DFT results

According to HSE06, intermetallic CrAu₅ in C2/m, #12 (remark: not the ground state) has a computed band gap of 0.00 eV.

At the r2SCAN level, Pt₅Al₂Si (platinum aluminum silicide) in Pbam, #55 shows a computed band gap with spin-orbit coupling of 0.00 eV.

At the r2SCAN level, Ti₄SiB in P4/mcc, #124 shows a computed band gap of 0.00 eV.

At the r2SCAN+rVV10 level, K3Y3TeS8 in R-3m shows a field gradient Vzz (K) of -1.94 ×10²¹ V/m², a field gradient's asymmetry (K) of 0.23, a quadrupole coupling size (K) of 2.82 MHz, a highest NQR line (K) of 1.42 MHz, a field gradient Vzz (Y) of 2.89 ×10²¹ V/m² and a field gradient's asymmetry (Y) of 0.11.

At the r2SCAN+rVV10 level, Fm-3m Ar(110) on I41/amd TiO2(101) shows a work of separation of 0.175 J/m², a shortest distance across of 3.18 Å and an interface dipole of -0.324 eV.

At the r2SCAN+U level, CsNp₂O₇ (cesium neptunium oxide) in Pm, #6 shows a net moment of 0.00 μB per atom.

According to HISS, Ni₂PbO₄ (nickel lead oxide) in Fd-3m, #227 has a largest spin moment on one atom of 1.763 μB.

According to r2SCAN+rVV10, C₁₅H₁₃BrO₄ in P-1, #2 has an electron density of states mass of 6.1 m_e, an effective density of conduction states at 300 K of 3.8e+20 per cm³, a distance to the next conduction band of 0.05 eV, a hole mass of 17 m_e, a hole density of states mass of 9.7 m_e and an effective density of valence states at 300 K of 7.5e+20 per cm³.

At the r2SCAN level, Au₂InTe (gold indium telluride) in P4/mmm, #123 shows a field gradient Vzz (In) of 8.80 ×10²¹ V/m², a field gradient's asymmetry (In) of 0.00, a quadrupole coupling size (In) of 164 MHz, a highest NQR line (In) of 27.4 MHz, a field gradient Vzz (Te) of 6.62 ×10²¹ V/m² and a field gradient's asymmetry (Te) of 0.00.

At the HSE06+D3 level, CuGa₁₅S₁₆ (copper gallium sulfide) in P3m1, #156 shows a net moment of 0.00 μB per atom.

At the r2SCAN0 level, c-Zr₃N₄ in I-43d, #220 shows an energy of formation of -1.80 eV per atom.

At the r2SCAN level, VFe4 in I4/m shows an elastic constant (C11) of 281 GPa, an elastic constant (C12) of 98.9 GPa, an elastic constant (C13) of 120 GPa, an elastic constant (C33) of 255 GPa, an elastic constant (C44) of 104 GPa and an elastic constant (C66) of 83.9 GPa.

At the r2SCAN level, Te replacing Cl (site 1 of 3) in Ru₂Cl₅Br in Amm2, #38 (sublattice concentration 1/20) (remark: doubtful: it includes the strain energy of another functional's geometry) shows a substitution energy of 1.07 eV.

According to r2SCAN, SrCu₆Sb₄ (strontium copper antimonide) in P-6, #174 has a unscreened plasma energy of free electrons of 3.83 eV, a least unscreened plasma energy over polarisations of 3.70 eV, a lowest plasmon of 14.47 eV, a plasmonic quality −ε1/ε2 at 633 nm of 0.14, a sunlight absorbed by an opaque piece of 37 % and a daylight through a 10 nm film of 25 %.

At the r2SCAN+rVV10 level, BiPbPd₂YCaLi₂ in P-4m2, #115 shows a bulk modulus of 68 GPa.

According to r2SCAN+rVV10 shifted to the HSE06 gap, C₄H₁₂Cl₄FeP in P6₃mc, #186 has an onset of direct absorption at 1 per μm of 4.02 eV, a computed onset above band gap of 0.14 eV, an onset of direct absorption at 10 per μm of 4.33 eV, a direct absorption at 589 nm of 0.00 per μm and an efficiency of an ideal solar cell 0.5 μm thick by direct absorption of 0.0 %.

According to HISS, intermetallic Lu₂Pt₃PdGa₂ in P3m1, #156 has a density of states within about 0.2 eV of the Fermi level of 0.415 states/eV per atom.

At the r2SCAN+U level, NaMnVO₄ (sodium manganese vanadium oxide) in Pnma, #62 shows a mean spins with what they induce (Mn) of 5 μB.

According to r2SCAN+rVV10, Mg₃GaAlTe₄ (magnesium gallium aluminum telluride) in I-4m2, #119 has a computed Kane energy of the transition across the least direct gap of 0.11 eV.

At the r2SCAN level, TiCoIrIn in F-43m shows a largest spin moment within a sphere of 1.59 μB.

At the r2SCAN level, intermetallic Ti₃GaAl₂ in Cmmm, #65 shows an interband ε2 (0.5 eV) of 41, an interband ε2 (0.75 eV) of 29, an interband ε2 (1 eV) of 20, an interband ε2 (1.25 eV) of 19, an interband ε2 (1.5 eV) of 18 and an interband ε2 (2 eV) of 17.

According to HSE06, C replacing P in Ga₃AlP₄ (gallium aluminum phosphide) in I-42m, #121 has a transition level above valence band (0/-1) of 0.07 eV and a transition level below conduction band (0/-1) of 2.22 eV.

At the r2SCAN level, PtCu4Ga in P-3m1 shows a volume of 12.7 Å³ per atom.

At the r2SCAN level, intermetallic CoAl₁₂ in Im-3, #204 (remark: metallic, and in good metals electrons carry most of the heat) shows a bulk over shear modulus of 1.85, a longitudinal sound speed of 7.27 km/s, a transverse sound speed of 4.07 km/s, a mean sound speed of 4.53 km/s, a Debye temperature of 539 K and a minimum lattice thermal conductivity of 1.4 W/(m K).